Simulation summary

* Nb₄TiSiB₂ (I4/mcm): DFT-r2SCAN D_calc 7.00 g cm⁻³, cohesive energy (E_coh) 6.64 eV/atom, DOS(E_F) 0.67 per eV per atom
* zinc-blende ZnTe, +1% biaxial strain in the (001) plane: WC hole effective mass (harmonic mean over directions) 0.174 m_e [lab value: unstrained ZnTe (F-43m): hole mass = 0.68 m_e]
* Cs2SrP2O7 (C2/c): DFT-r2SCAN optical permittivity ε_opt 2.63, lowest zone-centre optical mode frequency 23 cm⁻¹, ω_max(Γ) with LO–TO splitting 1185 cm⁻¹
* chalcopyrite GaAgTe₂: DFT-r2SCAN total magnetic moment per atom 0.00 μB per atom
* RaB₂S₄ (I422): DFT-r2SCAN atomic volume 22.7 A^3/atom
* In₂PAs (P4̄m2): DFT-PBEsol (remark: without LO-TO splitting) maximum zone-center phonon frequency (no LO-TO splitting) 296 cm⁻¹
* rhombohedral In₂ZnS₄ (R3m): r2SCAN+rVV10 total magnetic moment per atom 0.00 μB per atom
* CaHBr (P4/nmm), isolated sheet, 3 layers: PBE+D3(BJ) cleaving energy 0.33 J m⁻²
* ZnSrAsF (P4/nmm): PET-OMAD-S (machine-learned potential) bulk modulus B_0 57 GPa
* wurtzite AlN (P63mc): revPBE hole effective mass (harmonic mean over directions) 0.664 m_e
* Hf₃TeSe₂S₃ (Cc): r2SCAN+rVV10 D_calc 6.59 g cm⁻³, cohesive energy (E_coh) 5.70 eV/atom
* CaNi2As2 (I4/mmm): DFT-PBE current spin polarization (I_maj − I_min)/(I_maj + I_min) 0.0 %